## Ga2MnRh4V (space group No. 123)
r²SCAN results
electronic DOS at the Fermi energy: 0.36 per eV per atom

## Ba3O9Rh2 (space group No. 167)
r²SCAN results
net magnetic moment μ: 0.00 μB/atom

## RhSnV (space group No. 216)
r²SCAN results
Poisson's ratio ν_H in the Hill approximation: 0.358
polycrystalline longitudinal sound velocity: 5.270 km/s
polycrystalline shear wave velocity: 2.479 km/s
Debye temperature (elastic): 315.9 K

## Nb3SeIBr3Cl3 (space group P3m1)
r2SCAN+rVV10 shifted to the HSE06 gap results
refractive index n (λ → ∞): 2.60
optical permittivity ε_opt: 6.78
n at 589 nm: 2.45
double refraction at long wavelengths: 0.370
Δn at 589 nm: 0.270
direct optical absorption onset E_onset at 1 μm⁻¹: 1.63 eV

## La2PN (space group P2/c), at 300 K
r²SCAN results
percentage ratio of third-order to harmonic forces under classical thermal sampling: 16
four-phonon scattering as a percentage of all scattering of heat-carrying phonons: 3
wave-like tunneling share of κ_L in percent: 6

## LaO9V3 (space group No. 11), Mo replacing vanadium, site 4f at 0.44 0.57 0.3
r2SCAN with HSE06 band edges results
emission FWHM at 300 K for hole capture in charge state 0: 0.53 eV

## Se4TeZn5 (space group No. 119), F replacing Te, in the growth that favours it most
r2SCAN with HSE06 band edges results
ΔE_f(q = +1) with the Fermi energy at the VBM: -0.15 eV
ΔE_f(q = 0) with the Fermi energy at the VBM: 1.66 eV
ΔE_f(q = -1) with the Fermi energy at the VBM: 2.66 eV

## HgUBr6 (space group P-1)
HSE results
calculated smallest direct gap: 2.87 eV

## I6PuSb (space group No. 5)
r2SCAN+rVV10 results
ionisation energy I of the free-standing layer: 5.93 eV
electron affinity (EA) of a single layer: 4.88 eV
net moment μ_net of the free-standing layer: 5 μB per formula unit
monolayer thickness t (top to bottom atomic plane): 3.54 angstrom
center-to-center distance between adjacent layers in the bulk: 6.94 angstrom
minimum interlayer atom–atom distance: 4.20 angstrom

## Al2BaN4O4Si3 (space group No. 36)
r2SCAN shifted to the HSE06 gap results
direct optical absorption onset E_onset at 1 μm⁻¹: 5.98 eV
calculated energy difference ΔE (absorption onset minus band gap): 1.02 eV
direct optical absorption onset E_onset at 10 μm⁻¹: 6.66 eV
direct optical absorption coefficient α at λ = 589 nm: 0.00 per μm
ideal solar conversion efficiency of a 0.5 micron thick PV cell without phonon-assisted absorption: 0.0 %

## C2MnTi3 (space group No. 194), double counting: fixed, bands: r2scan, kelvin: 600
r2SCAN+DMFT at 600 K with a fixed double counting results
magnetic-ion share of the DMFT DOS at the gap edge where that share is smaller (0 if gapless or if a wide band sets the gap): 0.00 %

## AgCuFe2O4 (space group No. 187), at 600 K
r2SCAN+U results
frequency at which the normalised accumulated lattice thermal conductivity for 100 nm crystallites reaches 50%: 110 1/cm
frequency at which the normalised accumulated lattice thermal conductivity for 100 nm crystallites reaches 90%: 262 1/cm

## Ge2NdRu2 (space group No. 139), (100) slab, 8.4 Å film
r²SCAN results
workfunction: 4.26 eV

## NbNi9Sn2 (space group No. 123)
r²SCAN results
bulk modulus B_0: 198 GPa

## hexagonal Mg(0001)/hexagonal Sc2O2S(0001) interface
r2SCAN+rVV10 results
shortest interfacial contact distance: 2.11 angstrom
interface dipole: 0.728 eV

## Ba2Sn (space group No. 62), Gd replacing Ba, site 4c at 0.15 0.25 0.58
HSE results
remark: further charges may be stable; 4f levels left out
trap level E_t − E_v (0/1+): 0.36 eV
donor ionization energy (0/1+): 0.00 eV

## LuB2C2 (space group P4/mbm)
r²SCAN results
imaginary part of the dielectric constant due to interband transitions at 3 eV: 4.7
imaginary part of the dielectric constant due to interband transitions at 5 eV: 4.9

## CrMn2Ru (space group No. 225)
r²SCAN results
electronic DOS at the Fermi energy: 0.36 per eV per atom

## HgSSeZn (space group No. 186)
GGA-PBEsol results
wavenumber of the lowest-lying optical phonon at the Brillouin zone centre (negative if imaginary): 23.12 1/cm
absorption edge at α = 10 μm⁻¹: 2.115 eV
589 nm reflectivity: 26.34 %
n at 589 nm: 3.028
optical constant k at λ = 589 nm: 0.466
n at 193 nm: 2.046

## BHfRh3 (space group No. 221)
MACE-MPA-0 (machine-learned potential) results
remark: without LO-TO splitting
highest-frequency Γ mode without LO–TO splitting: 570 1/cm

## Cl8Cu2KV (space group No. 2)
r2SCAN+rVV10 shifted to the HSE06 gap results
calculated energy difference ΔE (absorption onset minus band gap): 0.12 eV
direct optical absorption onset E_onset at 10 μm⁻¹: 0.97 eV
direct optical absorption coefficient α at λ = 589 nm: 6.2 per μm
ideal solar conversion efficiency of a 0.5 micron thick PV cell without phonon-assisted absorption: 22.7 %

## Ge2SiAs3 (space group C2/m), Si vacancy
r2SCAN+rVV10 with HSE06 band edges results
remark: further charges may be stable
emission FWHM at 300 K for hole capture in charge state -1: 0.24 eV

## Mo2SSe7Ti2 (space group No. 156)
rVV10 results
remark: without LO-TO splitting
highest-frequency Γ mode without LO–TO splitting: 387 1/cm

## Cu2MnSnTeSe3 (space group Cm)
r2SCAN with spin–orbit coupling results
magnetic anisotropy energy density: 0.12 MJ/m³
MCA energy: 0.14 meV per magnetic atom

## TiTaGaC (space group P-3m1), +3% biaxial strain in the (0001) plane, other dimensions held
GGA-PBEsol results
wavenumber of the lowest-lying optical phonon at the Brillouin zone centre (negative if imaginary): 72.33 1/cm

## Ge2Sb2Se5 (space group P-3m1), holes
HSE06 with spin–orbit coupling results
thermoelectric power at 900 K and a carrier density of 1e+18 cm⁻³: 125 μV/K
thermoelectric power at 900 K and a carrier density of 1e+19 cm⁻³: 361 μV/K
thermoelectric power at 900 K and a carrier density of 1e+20 cm⁻³: 245 μV/K
thermoelectric power at 900 K and a carrier density of 1e+21 cm⁻³: 104 μV/K

## o-hafnium(IV) oxide (space group No. 29), Sr replacing Hf next to a vacancy on the O sublattice
HSE results
pairing energy (positive means attraction) for Sr_Hf′′ + V_O•• ⇌ (Sr_Hf–V_O)×: 1.95 eV
pairing energy (positive means attraction) for Sr_Hf′′ + V_O• ⇌ (Sr_Hf–V_O)′: 1.39 eV
pairing energy (positive means attraction) for Sr_Hf′′ + V_O× ⇌ (Sr_Hf–V_O)′′: 0.36 eV
pairing energy (positive means attraction) for Sr_Hf′′ + V_O′′ ⇌ (Sr_Hf–V_O)′′′′: 0.07 eV

## Fe2Co3Zn (space group Cmmm)
r²SCAN results
plasma energy ħω_p: 6.06 eV
square root of the mean-square Fermi velocity: 6.25 ×10⁵ m/s
resistivity–mean free path product (ρλ): 12.2 ×10⁻¹⁶ Ω m²
lowest free-carrier plasma energy: 5.95 eV
largest intraband plasma frequency: 6.20 eV
best-axis ρλ: 11.4 ×10⁻¹⁶ Ω m²

## tetragonal NiF2(100)/cubic RbBr(100) interface
r2SCAN+rVV10 results
interface separation energy: 0.42 J m⁻²
shortest interfacial contact distance: 2.62 angstrom
interface dipole: 2.00 eV

## YIr3Zn2 (space group P6/mmm)
r²SCAN results
N(E_F) with SOC: 0.80 per eV per atom
atomisation energy per atom including spin-orbit effects: 4.83 eV per atom

## TiCo2Pd (space group P4/mmm)
r2SCAN with spin–orbit coupling results
orbital moment per Co atom (M ∥ c): 0.066 μ_B
orbital moment per Pd atom (M ∥ c): -0.001 μ_B
m_L(Ti) with spins along the a direction: -0.013 μ_B
m_L(Co) with spins along the a direction: 0.056 μ_B

## MgPd2Sc2 (space group No. 71)
r²SCAN results
450 nm reflectance: 40 %
550 nm reflectance: 45 %
633 nm reflectance: 54 %
650 nm reflectance: 55 %